DFT results

| compound | symmetry | functional | remark | absorption threshold for vertical transitions at α = 1 μm⁻¹ [eV] | calculated absorption onset energy minus bandgap [eV] | absorption threshold for vertical transitions at α = 10 μm⁻¹ [eV] | 589 nm absorption coefficient due to k-conserving transitions [per μm] | maximum theoretical PV efficiency for a 0.5-micrometer-thick absorber (direct absorption only) [%] |
|---|---|---|---|---|---|---|---|---|
| monoclinic NaCoH2BP2O9 | #14 | r²SCAN+U shifted to the HSE06 gap | - | 6.08 | 1.14 | 7.95 | 0.00 | 0.0 |
| orthorhombic KIn2CrF6 | #58 | r²SCAN+U shifted to the HSE06 gap | - | 4.01 | 0.31 | 4.89 | 0.00 | 0.0 |
| triclinic C14H15ClN2OPd | #2 | r²SCAN+rVV10 shifted to the HSE06 gap | - | 3.59 | 0.00 | 3.86 | 0.00 | 0.9 |
| rhombohedral La3BiO6 | #148 | r²SCAN shifted to the HSE06 gap+SOC | - | 3.62 | 0.06 | 3.95 | 0.00 | 0.8 |
| orthorhombic Al2GeS4 | #66 | r²SCAN shifted to the HSE06 gap | - | 3.17 | 0.25 | 3.26 | 0.00 | 3.1 |
| triclinic C15H11BrO | #2 | r²SCAN+rVV10 shifted to the HSE06 gap | - | 3.16 | 0.17 | 3.26 | 0.00 | 3.2 |
| monoclinic KHTeOF4 | #4 | r²SCAN shifted to the HSE06 gap | - | 6.98 | 0.21 | 7.03 | 0.00 | 0.0 |
| monoclinic CsPb3Br7 | #12 | r²SCAN+rVV10 shifted to the HSE06 gap | - | 3.42 | 0.11 | 3.73 | 0.00 | 1.6 |
| hexagonal RbMgF3 | #194 | r²SCAN shifted to the HSE06 gap | - | 9.42 | 0.12 | 10.25 | 0.00 | 0.0 |
| tetragonal BaZn2Sn2O7 | #139 | r²SCAN shifted to the HSE06 gap | - | 3.60 | 0.75 | 4.53 | 0.00 | 0.7 |
| monoclinic Li3LaBi2S6 | #12 | r²SCAN shifted to the HSE06 gap | - | 3.09 | 0.34 | 3.38 | 0.00 | 3.2 |
| triclinic C12H9N3O2S | #2 | r²SCAN+rVV10 shifted to the HSE06 gap | - | 3.93 | 0.08 | 3.96 | 0.00 | 0.1 |
| orthorhombic ErCo(CN)6·4H2O | #63 | r²SCAN+rVV10 shifted to the HSE06 gap | 4f levels left out | 6.96 | 0.19 | 7.65 | 0.00 | 0.0 |
| strontium hexaferrite (SrFe12O19) | - | r²SCAN+U shifted to the HSE06 gap | - | 3.07 | 0.42 | 3.31 | 0.00 | 3.3 |
| tetragonal MgGa2Se4 | #82 | r²SCAN+rVV10 shifted to the HSE06 gap | - | 3.00 | 0.03 | 3.73 | 0.00 | 4.5 |
| monoclinic MnNbO3F | #11 | r²SCAN+U shifted to the HSE06 gap | - | 3.86 | 0.12 | 4.16 | 0.00 | 0.1 |